First-principles data

When Cr1 Mn1 O3 [R3] is calculated with PET-OMat-S (machine-learned potential), the cell volume (hexagonal axes) is 315.5 Å³, the number of atoms in the cell is 30 and the volume per atom is 10.52 Å³.

We ran DFT-r2SCAN on In3 Ni5 Sn2 [Cmcm] and found that its cell volume is 637.2 Å³ and its number of formula units Z is 4.

We ran PET-OMat-S (machine-learned potential) on Co1 Ru3 [Pmm2] and found that its cell volume is 52.07 Å³, its number of formula units Z is 1 and its volume per atom is 13.02 Å³.

When Li1 Te2 Y1 [P3m1] is calculated with DFT-PBEsol, the cell volume (4 atoms) is 121.1 Å³.